We ran PBEsol+DMFT on a sheet of WV3Se8 in Cm (1 layer) and found that its electronic heat capacity coefficient γ is 44.48 mJ/(mol K²).
We ran PBEsol+DMFT on the (10-10) surface plane of MoSb2Y6 in P-62m (21.0 Å film) and found that its electronic heat capacity coefficient γ is 15.012 mJ/(mol K²).
When IrMo3Nb4 in Pmmm is calculated with PBEsol+DMFT, the electronic heat capacity coefficient γ is 13.280 mJ/(mol K²).
We ran r2SCAN meta-GGA on Gd2O6W in P212121 and found that its vibrational entropy (50 K) is 17.1 J/(mol K), its vibrational entropy (100 K) is 55.8 J/(mol K), its vibrational entropy (200 K) is 132.3 J/(mol K), its vibrational entropy (298 K) is 195.3 J/(mol K), its vibrational entropy (600 K) is 331.2 J/(mol K) and its vibrational entropy (1000 K) is 441.0 J/(mol K).
We ran PBEsol+DMFT on CoIrGe2 in P21 (-0.8% uniaxial strain along [001]) and found that its electronic heat capacity coefficient γ is 1.924 mJ/(mol K²).
When Ba3FGaO4 in I4/mcm is calculated with r2SCAN meta-GGA, the isochoric heat capacity (50 K) is 60.3 J/(mol K), the isochoric heat capacity (100 K) is 118.8 J/(mol K), the isochoric heat capacity (200 K) is 172.8 J/(mol K), the isochoric heat capacity (298 K) is 195.3 J/(mol K), the isochoric heat capacity (600 K) is 216.0 J/(mol K) and the isochoric heat capacity (1000 K) is 221.4 J/(mol K).
When Sc2Rh4Cu2B in I4/mmm is calculated with PBEsol+DMFT, the electronic heat capacity coefficient γ is 5.562 mJ/(mol K²).
When VP2O7 in C2/c is calculated with r²SCAN+U, the isochoric heat capacity (50 K) is 19 J/(mol K), the isochoric heat capacity (100 K) is 58 J/(mol K), the isochoric heat capacity (200 K) is 118 J/(mol K), the isochoric heat capacity (298 K) is 155 J/(mol K), the isochoric heat capacity (600 K) is 210 J/(mol K) and the isochoric heat capacity (1000 K) is 233 J/(mol K).
When amorphous Si69B31 oxynitride with 15% N is calculated with r²SCAN+rVV10 (remark: a learned potential made the glass; the cells have voids), the vibrational entropy at 300 K is 1.59 k_B per atom and the zero-point energy is 113 meV/atom.
We ran PBEsol+DMFT on Ba2TiS2Te2 in I4/mmm and found that its electronic heat capacity coefficient γ is 2.198 mJ/(mol K²).
We ran r2SCAN meta-GGA on Cu3Ge4SnSr2 in P-4m2 and found that its energy above hull is 67 meV/atom, its cohesive energy is 3.73 eV/atom, its states at Fermi level is 0.35 per eV per atom, its unenhanced Sommerfeld coefficient is 8.3 mJ/(mol K²), its density is 6.46 g/cm³ and its formation energy with spin-orbit coupling is -0.325 eV/atom.
When rock salt BiNp is calculated with r²SCAN+rVV10, the energy above hull is 0.0 meV/atom, the cohesive energy is 4.34 eV/atom, the states at Fermi level is 0.18 per eV per atom, the unenhanced Sommerfeld coefficient is 0.82 mJ/(mol K²) and the density is 11.05 g/cm³.